fluorite-type PtSn2 in Fm-3m
functional: PBE
unit cell volume: 280.4 Å³
number of atoms in the cell: 12
volume per atom: 23.37 Å³

cubic Sc₄MgZnS₈ in F4̄3m
functional: MACE-MPA-0 (machine-learned potential)
cell volume V: 1203 Å³
number of formula units Z: 4

AlB2-type NbB₂
functional: r²SCAN
cell volume V: 27.63 Å³
number of atoms in the cell: 3

tetragonal AgTe₂Se in I4/mmm
functional: r²SCAN
conventional cell volume: 207.1 Å³
number of formula units Z: 2

orthorhombic VNbSiGe in Pmm2
functional: AM05
cell volume V: 59.06 Å³
number of formula units Z: 1

Ca2Ge in Fm-3m
functional: HSE06
cell volume (Z = 4): 373.7 Å³

tetragonal InAlP₂ in I4̄2d
functional: r²SCAN
volume of the unit cell (16 atoms): 366.7 Å³

tetragonal NiRh₂ in I4/mmm
functional: MACE-MPA-0 (machine-learned potential)
unit cell volume (6 atoms): 79.63 Å³
volume per atom: 13.27 Å³